First-principles data

PBE0 predicts that F on O's site next to interstitial H in theta-Al2O3 (space group C2/m) has a binding energy (positive if they attract) (F_O(+1) + H_i(+1) → F_O–H_i(+2)) of -0.47 eV, a binding energy (positive if they attract) (F_O(+1) + H_i(-1) → F_O–H_i(0)) of 0.95 eV and a binding energy (positive if they attract) (F_O(-1) + H_i(-1) → F_O–H_i(-2)) of 0.03 eV. r2SCAN gives F on O's site next to Zr on Hf's site in monoclinic HfO2 (space group P21/c) a binding energy (positive if they attract) (F_O(+1) + Zr_Hf(0) → F_O–Zr_Hf(+1)) of 0.02 eV. HSE06 predicts that Al on Ge's site next to Al on Ge's site in diamond-cubic Ge (space group Fd-3m) has a binding energy (positive if they attract) (Al_Ge(-1) + Al_Ge(-1) + h⁺ → Al_Ge–Al_Ge(-1)) of -0.52 eV and a binding energy (positive if they attract) (Al_Ge(-1) + Al_Ge(-1) → Al_Ge–Al_Ge(-2)) of -0.82 eV. PBE0 gives the complex formed by a Ca substitutional on Al and a Ca substitutional on Al (CaAl–CaAl) in w-aluminium nitride a binding energy (positive if they attract) (Ca_Al(+1) + Ca_Al(+1) → Ca_Al–Ca_Al(+2)) of -0.11 eV, a binding energy (positive if they attract) (Ca_Al(0) + Ca_Al(+1) → Ca_Al–Ca_Al(+1)) of 0.27 eV, a binding energy (positive if they attract) (Ca_Al(0) + Ca_Al(0) → Ca_Al–Ca_Al(0)) of 0.17 eV, a binding energy (positive if they attract) (Ca_Al(-1) + Ca_Al(0) → Ca_Al–Ca_Al(-1)) of 0.19 eV and a binding energy (positive if they attract) (Ca_Al(-1) + Ca_Al(-1) → Ca_Al–Ca_Al(-2)) of -0.64 eV. HSE06 predicts that the complex formed by a Ga substitutional on Si and a P substitutional on Ge (GaSi–PGe) in zinc-blende Si0.5Ge0.5 (atomically ordered alloy) has a binding energy (positive if they attract) (Fermi level at the valence band's top) of 0.68 eV, a binding energy (positive if they attract) (Fermi level at mid-gap) of 0.68 eV, a binding energy (positive if they attract) (Fermi level at the conduction band's bottom) of 0.68 eV and a binding energy (positive if they attract) (between neutral defects) of 1.78 eV. r2SCAN predicts that Si on In's site next to Sn on In's site in zinc-blende InP (space group F-43m) has a binding energy (positive if they attract) (Si_In(+1) + Sn_In(+1) → Si_In–Sn_In(+2)) of -0.30 eV. r2SCAN gives S on O's site next to S on O's site in β-Ga2O3 (space group C2/m) a binding energy (positive if they attract) (S_O(0) + S_O(+2) → S_O–S_O(+2)) of 1.16 eV and a binding energy (positive if they attract) (S_O(0) + S_O(0) → S_O–S_O(0)) of -0.05 eV. PBE0 predicts that the complex formed by a Hf substitutional on Si and a Si vacancy defect (HfSi–VSi) in β-trisilicon tetranitride (remark: the host may rearrange around Hf_Si–v_Si(-2); Hf_Si–v_Si can rearrange into a lower defect; v_Si can rearrange into a lower defect) has a binding energy (positive if they attract) (Hf_Si(0) + v_Si(-2) → Hf_Si–v_Si(-2)) of 1.54 eV. PBE0 gives the complex formed by a F substitutional on O and a N substitutional on O (FO–NO) in zircon (ZrSiO4) (remark: the host may rearrange around F_O–N_O(-2); the host may rearrange around F_O(-1)) a binding energy (positive if they attract) (F_O(-1) + N_O(-1) → F_O–N_O(-2)) of -0.19 eV. r2SCAN gives the complex formed by a P substitutional on C and N at an interstitial site (P_C–N_i) in 4H-carborundum (space group No. 186) (remark: N_i can rearrange into a lower defect) a binding energy (positive if they attract) (P_C(+1) + N_i(+1) → P_C–N_i(+2)) of -0.76 eV and a binding energy (positive if they attract) (P_C(+1) + N_i(-1) → P_C–N_i(0)) of 0.56 eV. HSE06 predicts that the complex formed by a C substitutional on Si and H at an interstitial site (C_Si–H_i) in alpha-quartz silicon dioxide (space group No. 154) (remark: some electrons of C_Si(-2) may be the host's own; the host may rearrange around C_Si(-2)) has a binding energy (positive if they attract) (Fermi level at the conduction band's bottom) of 1.20 eV. HSE06 gives the complex formed by a La substitutional on Hf and a La substitutional on Hf (LaHf–LaHf) in ordered Hf0.5Zr0.5O2 (space group No. 7) (atomically ordered alloy) (remark: the host may rearrange around La_Hf–La_Hf(0); La_Hf–La_Hf can rearrange into a lower defect) a binding energy (positive if they attract) (La_Hf(0) + La_Hf(0) → La_Hf–La_Hf(0)) of 0.53 eV. HSE06 gives Al on Zr's site next to Ge on Zr's site in monoclinic ZrO2 (space group P21/c) (remark: the host may rearrange around Al_Zr–Ge_Zr(+2); the host may rearrange around Al_Zr(+1)) a binding energy (positive if they attract) (Fermi level at the host's own trapped hole's level) of 0.41 eV. HSE06 predicts that the complex formed by a Li substitutional on Be and a Be vacancy defect (LiBe–VBe) in wurtzite beryllia (remark: Li_Be–v_Be(+2) can rearrange into a lower defect; the host may rearrange around Li_Be–v_Be(+2); Li_Be–v_Be can rearrange into a lower defect) has a binding energy (positive if they attract) (Li_Be(+1) + v_Be(+1) → Li_Be–v_Be(+2)) of 0.24 eV. r2SCAN gives the complex formed by a Na substitutional on Sn and a Sn vacancy defect (NaSn–VSn) in tetragonal stannous oxide a binding energy (positive if they attract) (Na_Sn(-1) + v_Sn(-2) → Na_Sn–v_Sn(-3)) of -0.19 eV. HSE06 predicts that the complex formed by an Ag substitutional on Cd and an As substitutional on Te (AgCd–AsTe) in zinc-blende cadmium(II) telluride (space group No. 216) (remark: the host may rearrange around Ag_Cd–As_Te(0); the host may rearrange around As_Te(+1)) has a binding energy (positive if they attract) (Ag_Cd(-1) + As_Te(+1) → Ag_Cd–As_Te(0)) of 0.57 eV. r2SCAN predicts that N on C's site next to P on C's site in C (space group Fd-3m) has a binding energy (positive if they attract) (N_C(+1) + P_C(+1) → N_C–P_C(+2)) of -0.71 eV, a binding energy (positive if they attract) (N_C(0) + P_C(+1) → N_C–P_C(+1)) of 0.64 eV and a binding energy (positive if they attract) (N_C(-1) + P_C(+1) → N_C–P_C(0)) of 2.13 eV. HSE06 predicts that Ge on Y's site next to N on O's site in cubic Y2O3 (space group Ia-3) (remark: some electrons of Ge_Y–N_O(-3) may be the host's own; some electrons of Ge_Y(-2) may be the host's own) has a binding energy (positive if they attract) (Ge_Y(-2) + N_O(-1) → Ge_Y–N_O(-3)) of 0.12 eV. HSE06 predicts that the complex formed by an Al substitutional on Ga and a Fe substitutional on Ga (AlGa–FeGa) in wurtzite gallium(III) nitride has a binding energy (positive if they attract) (Fermi level at the valence band's top) of 0.01 eV, a binding energy (positive if they attract) (Fermi level at mid-gap) of 0.01 eV, a binding energy (positive if they attract) (Fermi level at the conduction band's bottom) of 0.03 eV and a binding energy (positive if they attract) (between neutral defects) of 0.01 eV. HSE06 predicts that the complex formed by a C substitutional on B and a N vacancy defect (CB–VN) in h-boron nitride (space group No. 194) (remark: C_B–v_N can rearrange into a lower defect) has a binding energy (positive if they attract) (C_B(+1) + v_N(+1) → C_B–v_N(+2)) of -1.42 eV, a binding energy (positive if they attract) (C_B(+1) + v_N(0) → C_B–v_N(+1)) of 0.91 eV, a binding energy (positive if they attract) (C_B(0) + v_N(0) → C_B–v_N(0)) of 2.13 eV and a binding energy (positive if they attract) (C_B(-1) + v_N(-1) → C_B–v_N(-2)) of 3.98 eV. HSE06 predicts that the complex formed by a N substitutional on O and an O vacancy defect (NO–VO) in A-lanthanum(III) oxide (remark: a level of N_O–v_O may be missing) has a binding energy (positive if they attract) (N_O(0) + v_O(+2) → N_O–v_O(+2)) of -0.03 eV, a binding energy (positive if they attract) (N_O(-1) + v_O(+2) → N_O–v_O(+1)) of 0.30 eV, a binding energy (positive if they attract) (N_O(-1) + v_O(+1) → N_O–v_O(0)) of 0.18 eV, a binding energy (positive if they attract) (N_O(-1) + v_O(0) → N_O–v_O(-1)) of 0.00 eV and a binding energy (positive if they attract) (N_O(-1) + v_O(-2) → N_O–v_O(-3)) of -0.22 eV. HSE06 predicts that Al on Zn's site next to F on O's site in InGaZnO4 (space group P2/m) (an ordered alloy) has a binding energy (positive if they attract) (Al_Zn(+1) + F_O(+1) → Al_Zn–F_O(+2)) of -0.42 eV. HSE06 predicts that the complex formed by an O substitutional on S and a Ta substitutional on W (OS–TaW) in tungstenite (tungsten disulphide) (space group No. 194) has a binding energy (positive if they attract) (Fermi level at the valence band's top) of 0.23 eV, a binding energy (positive if they attract) (Fermi level at mid-gap) of 0.23 eV, a binding energy (positive if they attract) (Fermi level at the conduction band's bottom) of 0.23 eV and a binding energy (positive if they attract) (between neutral defects) of 0.23 eV. HSE06 gives the complex formed by a B substitutional on Ga and a C substitutional on As (BGa–CAs) in ZB gallium(III) arsenide a binding energy (positive if they attract) (Fermi level at the valence band's top) of -0.35 eV, a binding energy (positive if they attract) (Fermi level at mid-gap) of -0.35 eV, a binding energy (positive if they attract) (Fermi level at the conduction band's bottom) of -0.35 eV and a binding energy (positive if they attract) (between neutral defects) of -0.35 eV.